Calculated properties

| Crystal | Space group | Functional | Remark | Result |
|---|---|---|---|---|
| La2C2Se | C2/c | Boltzmann equation in r2SCAN | without scattering by electrons; metallic, and in good metals electrons carry most of the heat; the lattice part leaves out scattering by electrons, so may be too high | ratio of the best direction's lattice thermal conductivity to the worst's at 300 K by the Boltzmann equation in r2SCAN 1.21; lattice thermal conductivity in its worst direction at 300 K by the Boltzmann equation in r2SCAN 3.10 W/(m K); mean lattice thermal conductivity in r2SCAN at 300 K 3.45 W/(m K) |
| Zn₇CaO₈ | P3m1, no. 156 | Boltzmann equation in r2SCAN | - | ratio of the best direction's lattice thermal conductivity to the worst's at 300 K by the Boltzmann equation in r2SCAN 1.09; lattice thermal conductivity in r2SCAN at 300 K in the worst direction 12.7 W/(m K); mean width of the phonons, as a share of their frequency, at 300 K by the Boltzmann equation in r2SCAN 1.33 %; mean lattice thermal conductivity at 300 K by the Boltzmann equation in r2SCAN 13.11 W/(m K) |